First-principles data

We ran r2SCAN on NiAs-type TiSb (space group P63/mmc) and found that its mean ε2 of the transitions between bands from 800 to 2500 nm is 22.9, its mean absorption of a small sphere in water from 700 to 1350 nm is 5.61 μm² per μm³ and its mean absorption of a small sphere in water from 400 to 700 nm is 12.8 μm² per μm³. We ran r2SCAN on PdAlPaO6 (space group P312) and found that its electrons per atom (filled shells, Pd 4d) is 7.8, its band centre from the valence band top (filled shells, Pd 4d) is -3.65 eV, its electrons per atom (filled shells, Al 3p) is 0.6, its band centre from the valence band top (filled shells, Al 3p) is -4.09 eV, its electrons per atom (filled shells, Pa 6d) is 1.5 and its band centre from the valence band top (filled shells, Pa 6d) is -3.66 eV. We ran r2SCAN on AuGeP2 (space group I-42d, No. 122) and found that its formation energy is 0.00 eV/atom. We ran r²SCAN+rVV10 shifted to the HSE06 gap on Na2ZrBr6 (space group P-31m) and found that its refractive index at 589 nm (across c) is 1.97 and its refractive index at 589 nm (along c) is 1.98. We ran r2SCAN on SnMg2S4 (space group Pnma, No. 62) and found that its elastic constant (C11) is 87.5 GPa, its elastic constant (C12) is 35.7 GPa, its elastic constant (C13) is 30.4 GPa, its elastic constant (C22) is 88.1 GPa, its elastic constant (C23) is 29.4 GPa and its elastic constant (C33) is 137 GPa. We ran r2SCAN on LaCu2GeN (space group Cmcm) and found that its states at the Fermi level is 0.35 per eV per atom. We ran r²SCAN + spin-orbit coupling on p-type transport in Mg3Sr2H10 (space group C2/m, No. 12) and found that its Seebeck coefficient at 600 K (doping 1e+18 per cm³) is 687 μV/K, its Seebeck coefficient at 600 K (doping 1e+19 per cm³) is 489 μV/K, its Seebeck coefficient at 600 K (doping 1e+20 per cm³) is 294 μV/K and its Seebeck coefficient at 600 K (doping 1e+21 per cm³) is 116 μV/K. When PbNaCl3 (space group Cmcm, No. 63) is calculated with r²SCAN+rVV10, the energy above hull is 70 meV/atom, the cohesive energy is 3.30 eV/atom, the density is 4.20 g/cm³ and the formation energy with spin-orbit coupling is -1.605 eV/atom. We ran r²SCAN+rVV10 on Ta4CsS8 (space group R-3m, No. 166) and found that its states at Fermi level with spin-orbit coupling is 0.60 per eV per atom. We ran r2SCAN on Al3Cu2NiZr3 (space group P-62m, No. 189) and found that its formation energy is -0.58 eV/atom. We ran r2SCAN on Al11Zr4Ge (space group Pmmm, No. 47) and found that its resistivity times mean free path along worst axis is 34.0 ×10⁻¹⁶ Ω m². When Pd2RhY4 (space group R-3m, No. 166) is calculated with r2SCAN, the interband ε2 (0.5 eV) is 60, the interband ε2 (0.75 eV) is 57, the interband ε2 (1 eV) is 34, the interband ε2 (1.25 eV) is 19, the interband ε2 (1.5 eV) is 14 and the interband ε2 (2 eV) is 11. When Al12Mg12Ca5 (space group I-43m, No. 217) is calculated with r²SCAN, from the optical spectrum, the plasma energy of the free electrons is 3.27 eV. When MnNiP4 (space group P2/m) is calculated with r2SCAN, the net magnetic moment is 0.00 μB/atom. When V2PuRbO8 (space group C2/m, No. 12) is calculated with r2SCAN, the energy above hull is 31 meV/atom, the cohesive energy is 5.67 eV/atom and the density is 4.20 g/cm³. We ran r2SCAN on Zn7V3O19SH3 (space group P6_3mc, No. 186) and found that its distance to the next valence band is 0.03 eV. When Ca2MnF6 (space group P42/mnm) is calculated with r²SCAN+U, the shear modulus is 25.5 GPa, the Young's modulus is 69.1 GPa, the Poisson ratio is 0.35, the density is 3.08 g/cm³, the hydrostatic bulk modulus is 77.6 GPa and the universal anisotropy index is 3.7. We ran r2SCAN on Ga3Ca3N5 (space group P-1, No. 2) and found that its volume is 13.8 Å³/atom. When RhCaGe2 (space group Cmcm, No. 63) is calculated with r2SCAN, the electrons per atom (filled shells, Rh 4d) is 8.5, the band centre from the Fermi level (filled shells, Rh 4d) is -2.90 eV, the electrons per atom (filled shells, Ge 4s) is 1.5, the band centre from the Fermi level (filled shells, Ge 4s) is -9.02 eV, the electrons per atom (filled shells, Ge 4p) is 3.0 and the band centre from the Fermi level (filled shells, Ge 4p) is -3.23 eV. We ran BLYP on HgMg3Te4 (space group P-43m, No. 215) and found that its volume is 36.8 Å³/atom. We ran r2SCAN on Nb2CoAl3 (space group P63/mmc) and found that its elastic constant (C11) is 288 GPa, its elastic constant (C12) is 98.9 GPa, its elastic constant (C13) is 104 GPa, its elastic constant (C33) is 277 GPa and its elastic constant (C44) is 118 GPa. We ran r2SCAN on Ti4GaC2Bi (space group P-6m2, No. 187) and found that its field gradient Vzz (Bi) is -58.1 ×10²¹ V/m², its field gradient's asymmetry (Bi) is 0.00, its quadrupole coupling size (Bi) is 593 MHz and its highest NQR line (Bi) is 98.8 MHz. We ran r²SCAN+D3(BJ) on AlAuS2 (space group Ibam, No. 72) (remark: without LO-TO splitting) and found that its highest zone-center phonon frequency is 510 cm-1. We ran r²SCAN+rVV10 with HSE06 band edges on I41/amd Mg2NF(001) on P4/nmm LaOF(001) and found that its valence offset (film less substrate) is 2.13 eV and its conduction offset (film less substrate) is -0.588 eV.